Calculated properties

the (110) KAuO surface (space group No. 139) was studied in r²SCAN, where its surface ionization energy equals 3.58 eV.